Calculated properties

r²SCAN run on hexagonal YZr3 (P63/mmc) finished: principal EFG component Vzz at the Y site = 6.31 ×10²¹ V/m², ηQ(Y) = 0.00, principal EFG component Vzz at the Zr site = 5.18 ×10²¹ V/m², ηQ(Zr) = 0.44, magnitude of CQ(Zr) = 22.1 MHz, highest ν_NQR(Zr) = 6.39 MHz
LDA run on tetragonal scandium dioxide (I41/amd) finished: average volume per atom = 13.3 Å3/atom
r²SCAN run on orthorhombic Ta3FeN (Cmcm) finished: first-neighbor distance r(Ta–N) = 2.16 Å, first-neighbor distance r(Ta–Fe) = 2.53 Å
r²SCAN+rVV10 with HSE06 band edges run on Au(001)/YPO4(100) stack finished: n-type Schottky barrier = 4.30 eV
r²SCAN run on orthorhombic Sc2GeS4 (Pnma), (001) surface, terminated by S over Ge, from the bulk band edges finished: surface ionization energy = 5.89 eV
r²SCAN run on orthorhombic HfTi5 (Immm) finished: shear modulus = 63.1 GPa, Young's modulus (Y) = 157 GPa, Poisson's ratio ν = 0.25, density = 6.35 g/cc, incompressibility K = 103 GPa, universal anisotropy index A^U = 0.15
r²SCAN run on hexagonal FeNiP (P-62m), Ni(2p) photoemission peak, reference: NiAl, in space group 221 finished: binding energy relative to the Fermi level = 853.31 eV, core-electron binding energy shift (ΔCEBE) = 0.51 eV, core-level shift in the initial-state approximation = 0.58 eV, final-state contribution to the core-level shift = -0.07 eV
r²SCAN run on tolovkite (IrSbS), temperature: 600 K finished: κL = 11 W m⁻¹ K⁻¹, lattice thermal conductivity without isotope scattering = 11 W m⁻¹ K⁻¹, polycrystalline lattice thermal conductivity (100 nm grain size) = 5.9 W m⁻¹ K⁻¹, thermal diffusivity due to phonons = 4.9 mm²/s, volumetric heat capacity at constant volume = 2.16 MJ/(m³ K), Cv-weighted anharmonic phonon linewidth as % of frequency = 0.58
r²SCAN+rVV10 run on V3NiSb5 (Pm) finished: maximum local magnetic moment = 2.01 μ_B, magnetisation μ0M = 0.00 T, unsigned degree of spin polarisation at EF = 0.00 %
r²SCAN run on α-Ta5Si3 (I4/mcm), at 600 K finished: 50% thermal conductivity accumulation frequency = 87 cm⁻¹, 90% thermal conductivity accumulation frequency = 135 cm⁻¹
r²SCAN run on hexagonal LiZnGa (P63/mmc) finished: width of the energy window where the principal components of Re ε differ in sign = 0.00 eV, chroma in the L*a*b* color space = 3, L* = 84, a* = 2, b* value = -2, minimum ħω_p over polarizations = 6.43 eV
r²SCAN run on trigonal Cs3LiCd2F9 (P-3m1) finished: average volume per atom = 16.8 Å3/atom